Calculated properties

tetragonal CuNdP2 [I-4m2, #119] by PBEsol+SOC (remark: another spin order may be lower) → total magnetic moment 3.16 μB/formula unit
tetragonal MnCu2SiSe4 [I-42m, #121] by DFT (PBEsol) (remark: other calculations of this phase find no net moment) → total magnetic moment 5.00 μB/formula unit
cubic OsAsSe [P213, #198] by DFT (PBE) → total magnetic moment 0.2 μB/formula unit
orthorhombic CuMo6Ti4C8As3 [Aem2, #39] by DFT (r2SCAN) → total magnetic moment 0.00 μB/formula unit
Cu2ZrSeS2 [C2/m] by DFT (r2SCAN) → total magnetic moment 0.00 μB/formula unit
tetragonal Sn8Ni7La4 [P-42m, #111] by DFT (r2SCAN) → total magnetic moment 0.00 μB/formula unit
B2 RuHf by vdW-DF-cx → total magnetic moment 0.00 μB/formula unit
CuCoAsO5 [P-1] by r2SCAN+U+rVV10 → total magnetic moment 0.00 μB/formula unit